Within r2SCAN+rVV10 with HSE06 band edges, a rhombohedral In₆WO₁₂(0001)/orthorhombic PtF₄(100) stack is found to have a VBO (In₆WO₁₂ relative to PtF₄) of 1.31 eV and a CBO (In₆WO₁₂ relative to PtF₄) of 1.73 eV.

Within r2SCAN+rVV10 with HSE06 band edges, a cubic Ar(111)/orthorhombic LaGaO₃(110) stack is found to have a VBO (Ar relative to LaGaO₃) of -4.14 eV and a CBO (Ar relative to LaGaO₃) of 0.765 eV.

an orthorhombic GdAlO₃(100)/t-ZrO₂(100) stack was studied in r2SCAN+rVV10 with HSE06 band edges (remark: 4f levels left out), where its VBO (GdAlO₃ relative to ZrO₂) equals -0.93 eV and its CBO (GdAlO₃ relative to ZrO₂) equals 0.21 eV.

Within r2SCAN+rVV10 with HSE06 band edges, an orthorhombic InS(010)/cubic CdSe(110) stack is found to have a VBO (InS relative to CdSe) of 0.22 eV and a CBO (InS relative to CdSe) of 0.72 eV.

a tetragonal BaWO₄(001)/tetragonal Ga₂AsP(001) [zincblende (100)] stack was studied in r2SCAN+rVV10 with HSE06 band edges, where its VBO (BaWO₄ relative to Ga₂AsP) equals -4.60 eV and its CBO (BaWO₄ relative to Ga₂AsP) equals -0.15 eV.

Within r2SCAN+rVV10 with HSE06 band edges, an orthorhombic SrH₂(001)/tetragonal Cu₂CdSiTe₄(001) stack is found to have a VBO (SrH₂ relative to Cu₂CdSiTe₄) of -1.68 eV and a CBO (SrH₂ relative to Cu₂CdSiTe₄) of 1.39 eV.

P42/mnm SnO2(100) on Fm-3m SrF2(110) was studied in r2SCAN+rVV10 with HSE06 band edges, where its VBO (SnO₂ relative to SrF₂) equals 1.65 eV and its CBO (SnO₂ relative to SrF₂) equals -4.57 eV.

P-4m2 AlGaAs2(100) [zincblende (110)] on F-43m ZnSe(110) was studied in r2SCAN+rVV10 (remark: not checked against measurements), where its VBO (AlGaAs₂ relative to ZnSe) equals 0.78 eV and its CBO (AlGaAs₂ relative to ZnSe) equals 0.38 eV.

Within r2SCAN+rVV10 with HSE06 band edges, P-42m AgIn5Se8(001) on R-3m KErS2(10-14) (remark: 4f levels left out) is found to have a VBO (AgIn₅Se₈ relative to KErS₂) of -0.15 eV and a CBO (AgIn₅Se₈ relative to KErS₂) of -2.16 eV.

Within r2SCAN+rVV10 with HSE06 band edges, I-42m Cu2ZnSiTe4(001) on P-4m2 AlInAs2(100) [zincblende (110)], fit 3 is found to have a VBO (Cu₂ZnSiTe₄ relative to AlInAs₂) of 0.722 eV and a CBO (Cu₂ZnSiTe₄ relative to AlInAs₂) of 0.202 eV.

Within r2SCAN+rVV10 with HSE06 band edges, a tetragonal LaOF(100)/CaFe2O4-type SrY₂O₄(001) stack is found to have a VBO (LaOF relative to SrY₂O₄) of -0.55 eV and a CBO (LaOF relative to SrY₂O₄) of 0.55 eV.

Within r2SCAN+rVV10 with dielectric-dependent hybrid r2SCAN band edges, P-4m2 InGaP2(100) [zincblende (110)] on P-4m2 Ga2AsP(100) [zincblende (110)] (remark: not checked against measurements) is found to have a VBO (InGaP₂ relative to Ga₂AsP) of -0.16 eV and a CBO (InGaP₂ relative to Ga₂AsP) of -0.11 eV.

Within r2SCAN+rVV10 with HSE06 band edges, P63/mmc InGaO3(11-20) on I-42d AgGaSe2(101) is found to have a VBO (InGaO₃ relative to AgGaSe₂) of -2.18 eV and a CBO (InGaO₃ relative to AgGaSe₂) of -0.274 eV.

a monoclinic YTaO₄(001)/bixbyite Ho₂O₃(100) stack was studied in r2SCAN+rVV10 with HSE06 band edges (remark: 4f levels left out), where its VBO (YTaO₄ relative to Ho₂O₃) equals -0.62 eV and its CBO (YTaO₄ relative to Ho₂O₃) equals -0.52 eV.

a monoclinic NdS₂(100)/NaCl-type KH(100) stack was studied in r2SCAN+rVV10 with HSE06 band edges (remark: 4f levels left out), where its VBO (NdS₂ relative to KH) equals 0.61 eV and its CBO (NdS₂ relative to KH) equals -2.88 eV.

a hexagonal InGaO₃(101̄0)/hexagonal WSe₂(0001) stack, lattice match 2 was studied in r2SCAN+rVV10 with HSE06 band edges, where its VBO (InGaO₃ relative to WSe₂) equals -1.73 eV and its CBO (InGaO₃ relative to WSe₂) equals 0.147 eV.